Simulation summary

At the r2SCAN level, Zn2Pt (space group No. 62) shows an imaginary part of the dielectric constant due to interband transitions at 0.5 eV of 40, an imaginary part of the dielectric constant due to interband transitions at 0.75 eV of 53, an imaginary part of the dielectric constant due to interband transitions at 1 eV of 40, an imaginary part of the dielectric constant due to interband transitions at 1.25 eV of 30, an imaginary part of the dielectric constant due to interband transitions at 1.5 eV of 31 and an imaginary part of the dielectric constant due to interband transitions at 2 eV of 15.
At the r2SCAN level, Rh2Sr3P (space group No. 167) shows an imaginary part of the dielectric constant due to interband transitions at 0.5 eV of 19, an imaginary part of the dielectric constant due to interband transitions at 0.75 eV of 6.0, an imaginary part of the dielectric constant due to interband transitions at 1 eV of 4.0, an imaginary part of the dielectric constant due to interband transitions at 1.25 eV of 3.8, an imaginary part of the dielectric constant due to interband transitions at 1.5 eV of 3.5 and an imaginary part of the dielectric constant due to interband transitions at 2 eV of 6.2.
At the r2SCAN level, AlPd4Ac (space group No. 65) shows an imaginary part of the dielectric constant due to interband transitions at 3 eV of 9.8 and an imaginary part of the dielectric constant due to interband transitions at 5 eV of 5.7.
According to r2SCAN, Ga2PtLa (space group No. 63) has an imaginary part of the dielectric constant due to interband transitions at 3 eV of 13 and an imaginary part of the dielectric constant due to interband transitions at 5 eV of 9.1.